Calculated properties

With r²SCAN, we obtain for orthorhombic Co2Ir3Pt2 in #65 a resistivity times mean free path along worst axis of 23.1 ×10⁻¹⁶ Ω m².
With r²SCAN, we obtain for Rh2Cu in C2/m a resistivity times mean free path along worst axis of 13.8 ×10⁻¹⁶ Ω m² and a spin polarisation of current of 8 %.
Calculations on hexagonal Ti6RhSn2 in #189 with r²SCAN yield a resistivity times mean free path along worst axis of 56.3 ×10⁻¹⁶ Ω m².
With r²SCAN, we obtain for hexagonal YRhP in #187 a resistivity times mean free path along worst axis of 29.6 ×10⁻¹⁶ Ω m².